First-principles data

tetragonal Ba3Sc2S6 (No. 139) / PET-MAD-S 1.6 (machine-learned potential) / unit-cell volume (22 atoms): 612.0 Å³
tetragonal Ba4AsBiO (No. 107) / r²SCAN+rVV10 / unit-cell volume: 491.2 Å³ / number of atoms in the cell: 14 / volume per atom: 35.09 Å³
tetragonal CsGa3 (No. 119) / DFT (r2SCAN) / unit-cell volume (Z = 6): 624.7 Å³
tetragonal Ir3NiCu2 (No. 99) / DFT (PBEsol) / unit-cell volume: 76.04 Å³ / number of atoms in the cell: 6
orthorhombic Ca2SnO4 (No. 62) / DFT (r2SCAN) / unit-cell volume: 435.1 Å³ / number of atoms in the cell: 28
monoclinic Mg2V2O7 (No. 12) / DFT (PBEsol) / unit-cell volume: 265.0 Å³ / number of atoms in the cell: 22
SrFe2O6 (P-31m) / PET-OMat-S (machine-learned potential) / unit-cell volume (Z = 1): 117.2 Å³ / volume per atom: 13.02 Å³
monoclinic RbVO2(SeO4)·3H2O (No. 4) / DFT (r2SCAN) / unit-cell volume: 412.2 Å³ / number of atoms in the cell: 36
Fe4Ni15Rh (P4/mmm) / DFT (r2SCAN) / unit-cell volume: 219.8 Å³ / number of atoms in the cell: 20
wurtzite InP / GFN1-xTB (tight binding) / unit-cell volume (Z = 2): 106.8 Å³ / volume per atom: 26.71 Å³
Heusler-type Mn3Si / DFT (PBEsol) (remark: doubtful) / unit-cell volume (16 atoms): 172.3 Å³ / volume per atom: 10.77 Å³
monoclinic MgFeBr4 (No. 12) / r²SCAN+U+rVV10 / unit-cell volume: 312.4 Å³ / number of atoms in the cell: 12
monoclinic AlInSi2S6 (No. 8) / rVV10 / unit-cell volume: 431.9 Å³ / number of formula units Z: 2 / volume per atom: 21.59 Å³
NiAs-type ScTe / OFR2 / unit-cell volume (Z = 2): 99.69 Å³
tetragonal Pt4Ti3PdSi2Ge2 (No. 107) / PET-OMat-S (machine-learned potential) / unit-cell volume: 382.6 Å³ / number of formula units Z: 2
monoclinic ordered In0.5Al0.125Ga0.375P0.75As0.25 (No. 6) / DFT (PBE) / unit-cell volume (16 atoms): 388.9 Å³
monoclinic BeAg2SnTe2S2 (No. 5) / PET-OMat-S (machine-learned potential) / unit-cell volume: 416.3 Å³ / number of atoms in the cell: 16 / volume per atom: 26.02 Å³
N-Nb2O5 / hybrid DFT (HSE06) / unit-cell volume: 1567 Å³ / number of formula units Z: 16
tetragonal Hf2TiRh9 (No. 123) / DFT (r2SCAN) / unit-cell volume: 175.9 Å³ / number of atoms in the cell: 12
orthorhombic Ba4Sb4Te11 (No. 58) / r²SCAN+rVV10 / unit-cell volume (Z = 4): 2791 Å³ / volume per atom: 36.72 Å³
NiSnS (Pca21) / DFT (r2SCAN) / unit-cell volume: 204.4 Å³ / number of atoms in the cell: 12
orthorhombic Cu4Cd2TiSnSe4Te4 (No. 38) / PET-OMat-S (machine-learned potential) / unit-cell volume: 874.0 Å³ / number of atoms in the cell: 32
trigonal Ta2Ti2CN (No. 164) / WC / unit-cell volume (6 atoms): 77.57 Å³ / volume per atom: 12.93 Å³
L10 FePt (No. 123) / DFT (PBE) / unit-cell volume (Z = 1): 28.04 Å³